| Crystal | Symmetry | Functional | Net magnetic moment [μB/formula unit] |
|---|---|---|---|
| LiGa2Al2 | Cmmm | r²SCAN | 0.00 |
| CuHg2Te3 | Imm2 | r²SCAN | 0.00 |
| NaPt2Zn3 | P6/mmm | GGA-PBE | 0.00 |
| BaMg4Ag | Pmma | r²SCAN | 0.00 |